| Compound | Space group | Method | Result | lab value |
|---|---|---|---|---|
| LaNiIn4 | Cmcm, no. 63 | DFT-r2SCAN | energy above hull (E_hull) 0.0 meV atom⁻¹; cohesive energy E_c 3.52 eV/atom; DOS at E_F 0.37 per eV per atom; bare linear specific-heat coefficient γ_b 5.28 mJ/(mol K²); density 7.91 g/cm3 | - |
| OsSi | Pm-3m, no. 221 | DFT-r2SCAN | energy above hull (E_hull) 27 meV atom⁻¹; cohesive energy E_c 6.74 eV/atom; DOS at E_F 0.13 per eV per atom; bare linear specific-heat coefficient γ_b 0.62 mJ/(mol K²); density 14.33 g/cm3; heat of formation with spin-orbit effects included -0.319 eV/atom | density = 13.98 g/cm³ (CsCl type); OsSi (P213): formation enthalpy = -65.2 kJ/mol (298 K) |
| La2CoSi2 | C2/m, no. 12 | DFT-r2SCAN | energy above hull (E_hull) 86 meV atom⁻¹; cohesive energy E_c 5.01 eV/atom; DOS at E_F 0.35 per eV per atom; bare linear specific-heat coefficient γ_b 4.15 mJ/(mol K²); density 5.74 g/cm3 | - |
| Sc5Mg2Rh2Ag | P4/mbm, no. 127 | DFT-r2SCAN | energy above hull (E_hull) 45 meV atom⁻¹; cohesive energy E_c 4.19 eV/atom; DOS at E_F 0.79 per eV per atom; bare linear specific-heat coefficient γ_b 18.6 mJ/(mol K²); density 4.60 g/cm3 | - |
| GaNb4Se4S4 | F-43m, no. 216 | DFT-r2SCAN | energy above hull (E_hull) 92 meV atom⁻¹; cohesive energy E_c 4.92 eV/atom; DOS at E_F 0.48 per eV per atom; bare linear specific-heat coefficient γ_b 14.7 mJ/(mol K²); density 5.56 g/cm3 | - |
| Mg2RhGa | P63/mmc | DFT-r2SCAN | energy above hull (E_hull) 11 meV atom⁻¹; cohesive energy E_c 3.42 eV/atom; DOS at E_F 0.57 per eV per atom; bare linear specific-heat coefficient γ_b 5.40 mJ/(mol K²); density 5.26 g/cm3 | - |
| Ti6NbIn5 | Cmmm, no. 65 | DFT-r2SCAN | energy above hull (E_hull) 40 meV atom⁻¹; cohesive energy E_c 4.08 eV/atom; DOS at E_F 0.77 per eV per atom; bare linear specific-heat coefficient γ_b 21.8 mJ/(mol K²); density 6.98 g/cm3 | - |
| MnFe2 | Cmcm, no. 63 | DFT-r2SCAN | energy above hull (E_hull) 161 meV atom⁻¹; cohesive energy E_c 4.03 eV/atom; DOS at E_F 0.61 per eV per atom; bare linear specific-heat coefficient γ_b 4.29 mJ/(mol K²); density 7.05 g/cm3 | - |
| La4ZnAl3 | R-3m, no. 166 | DFT-r2SCAN | energy above hull (E_hull) 65 meV atom⁻¹; cohesive energy E_c 3.86 eV/atom; DOS at E_F 0.65 per eV per atom; bare linear specific-heat coefficient γ_b 12.32 mJ/(mol K²); density 5.29 g/cm3 | - |
| IrCuZn | P3m1 | DFT-r2SCAN | energy above hull (E_hull) 104 meV atom⁻¹; cohesive energy E_c 4.22 eV/atom; DOS at E_F 0.57 per eV per atom; bare linear specific-heat coefficient γ_b 4.02 mJ/(mol K²); density 13.46 g/cm3; heat of formation with spin-orbit effects included -0.064 eV/atom | - |
| BaLaAu2 | P4/mmm, no. 123 | DFT-r2SCAN | energy above hull (E_hull) 33 meV atom⁻¹; cohesive energy E_c 4.01 eV/atom; DOS at E_F 0.92 per eV per atom; bare linear specific-heat coefficient γ_b 8.72 mJ/(mol K²); density 9.47 g/cm3; heat of formation with spin-orbit effects included -0.821 eV/atom | - |
| Ca3Pd4Ge4 | I-43m, no. 217 | DFT-r2SCAN | energy above hull (E_hull) 105 meV atom⁻¹; cohesive energy E_c 4.17 eV/atom; DOS at E_F 0.47 per eV per atom; bare linear specific-heat coefficient γ_b 12.1 mJ/(mol K²); density 6.10 g/cm3 | - |
| Co5Ni | Cmmm, no. 65 | DFT-r2SCAN | energy above hull (E_hull) 20 meV atom⁻¹; cohesive energy E_c 4.71 eV/atom; DOS at E_F 0.83 per eV per atom; bare linear specific-heat coefficient γ_b 11.70 mJ/(mol K²); density 9.09 g/cm3 | - |
| Na4MnSc3Te8 | R-3m, no. 166 | r2SCAN+rVV10 | energy above hull (E_hull) 20 meV atom⁻¹; cohesive energy E_c 3.76 eV/atom; DOS at E_F 0.22 per eV per atom; bare linear specific-heat coefficient γ_b 8.3 mJ/(mol K²); density 4.82 g/cm3; heat of formation with spin-orbit effects included -1.216 eV/atom | - |
| MoRh3Zn2 | P4/mmm, no. 123 | DFT-r2SCAN | energy above hull (E_hull) 25 meV atom⁻¹; cohesive energy E_c 4.51 eV/atom; DOS at E_F 0.60 per eV per atom; bare linear specific-heat coefficient γ_b 8.52 mJ/(mol K²); density 10.81 g/cm3 | - |
| MgTa2Pd9 | I4/mmm | DFT-r2SCAN | energy above hull (E_hull) 51 meV atom⁻¹; cohesive energy E_c 5.03 eV/atom; DOS at E_F 0.25 per eV per atom; bare linear specific-heat coefficient γ_b 7.0 mJ/(mol K²); density 12.17 g/cm3; heat of formation with spin-orbit effects included -0.481 eV/atom | - |
| HfTi2NbN4 | P2/m | DFT-r2SCAN | energy above hull (E_hull) 73 meV atom⁻¹; cohesive energy E_c 6.88 eV/atom; DOS at E_F 0.41 per eV per atom; bare linear specific-heat coefficient γ_b 7.84 mJ/(mol K²); density 8.49 g/cm3; heat of formation with spin-orbit effects included -1.712 eV/atom | - |
| Eu3VO6 | Cmc21, no. 36 | DFT-r2SCAN | energy above hull (E_hull) 0.0 meV atom⁻¹; cohesive energy E_c 6.00 eV/atom; DOS at E_F 0.96 per eV per atom; bare linear specific-heat coefficient γ_b 22.7 mJ/(mol K²); density 6.58 g/cm3 | - |
| Ti3ZnIn2 | P4/mmm, no. 123 | DFT-r2SCAN | energy above hull (E_hull) 19 meV atom⁻¹; cohesive energy E_c 3.64 eV/atom; DOS at E_F 0.45 per eV per atom; bare linear specific-heat coefficient γ_b 6.42 mJ/(mol K²); density 6.78 g/cm3 | - |
| Ce4AmO10 | I4/mmm, no. 139 | DFT-r2SCAN | energy above hull (E_hull) 8 meV atom⁻¹; cohesive energy E_c 6.69 eV/atom; DOS at E_F 0.10 per eV per atom; bare linear specific-heat coefficient γ_b 3.5 mJ/(mol K²); density 8.01 g/cm3; heat of formation with spin-orbit effects included -3.616 eV/atom | - |
| Sc2Mg2AgAu2Zn | P-4m2, no. 115 | DFT-r2SCAN | energy above hull (E_hull) 3 meV atom⁻¹; cohesive energy E_c 3.39 eV/atom; DOS at E_F 0.53 per eV per atom; bare linear specific-heat coefficient γ_b 10.00 mJ/(mol K²); density 8.04 g/cm3; heat of formation with spin-orbit effects included -0.572 eV/atom | - |
| Ba2FeAs2 | Ibam | r2SCAN+rVV10 | energy above hull (E_hull) 61 meV atom⁻¹; cohesive energy E_c 4.09 eV/atom; DOS at E_F 0.08 per eV per atom; bare linear specific-heat coefficient γ_b 0.90 mJ/(mol K²); density 5.38 g/cm3 | - |
| Ba6Sr7 | R-3m | DFT-r2SCAN | energy above hull (E_hull) 20 meV atom⁻¹; cohesive energy E_c 1.90 eV/atom; DOS at E_F 0.77 per eV per atom; bare linear specific-heat coefficient γ_b 23.5 mJ/(mol K²); density 2.83 g/cm3 | - |
| BiCrS2 | P21/m, no. 11 | r2SCAN+rVV10 | energy above hull (E_hull) 0.0 meV atom⁻¹; cohesive energy E_c 3.88 eV/atom; DOS at E_F 0.13 per eV per atom; bare linear specific-heat coefficient γ_b 1.20 mJ/(mol K²); density 6.27 g/cm3; heat of formation with spin-orbit effects included -0.755 eV/atom | - |
| Nb2Mn3Co | P63/mmc, no. 194 | DFT-r2SCAN | energy above hull (E_hull) 40 meV atom⁻¹; cohesive energy E_c 4.63 eV/atom; DOS at E_F 0.79 per eV per atom; bare linear specific-heat coefficient γ_b 11.22 mJ/(mol K²); density 8.10 g/cm3 | - |
| HfPt4Zn2In | P4/mmm | DFT-r2SCAN | energy above hull (E_hull) 84 meV atom⁻¹; cohesive energy E_c 5.05 eV/atom; DOS at E_F 0.26 per eV per atom; bare linear specific-heat coefficient γ_b 4.80 mJ/(mol K²); density 15.5 g/cm3; heat of formation with spin-orbit effects included -0.711 eV/atom | - |
| Zr3GaAl3 | C2/m, no. 12 | DFT-r2SCAN | energy above hull (E_hull) 72 meV atom⁻¹; cohesive energy E_c 4.93 eV/atom; DOS at E_F 0.44 per eV per atom; bare linear specific-heat coefficient γ_b 7.28 mJ/(mol K²); density 5.27 g/cm3 | - |
| Pd3Pt4Cu | C2/m, no. 12 | DFT-r2SCAN | energy above hull (E_hull) 15 meV atom⁻¹; cohesive energy E_c 4.94 eV/atom; DOS at E_F 1.33 per eV per atom; bare linear specific-heat coefficient γ_b 25.04 mJ/(mol K²); density 16.42 g/cm3; heat of formation with spin-orbit effects included -0.072 eV/atom | - |
| Ti2GaSi | P21/m, no. 11 | DFT-r2SCAN | energy above hull (E_hull) 33 meV atom⁻¹; cohesive energy E_c 4.87 eV/atom; DOS at E_F 0.50 per eV per atom; bare linear specific-heat coefficient γ_b 4.76 mJ/(mol K²); density 5.16 g/cm3 | - |
| SrIrSn2 | P21/m, no. 11 | DFT-r2SCAN | energy above hull (E_hull) 0.0 meV atom⁻¹; cohesive energy E_c 4.46 eV/atom; DOS at E_F 0.49 per eV per atom; bare linear specific-heat coefficient γ_b 4.60 mJ/(mol K²); density 8.29 g/cm3; heat of formation with spin-orbit effects included -0.591 eV/atom | - |
| YScMg2 | P4/mmm, no. 123 | DFT-r2SCAN | energy above hull (E_hull) 26 meV atom⁻¹; cohesive energy E_c 2.95 eV/atom; DOS at E_F 0.96 per eV per atom; bare linear specific-heat coefficient γ_b 9.04 mJ/(mol K²); density 2.96 g/cm3 | - |
| Nb2S3 | C2/m, no. 12 | DFT-r2SCAN | energy above hull (E_hull) 76 meV atom⁻¹; cohesive energy E_c 5.61 eV/atom; DOS at E_F 0.36 per eV per atom; bare linear specific-heat coefficient γ_b 4.25 mJ/(mol K²); density 5.19 g/cm3 | Nb2S3 (phase not stated): density = 6 g/cm³ (x-ray) |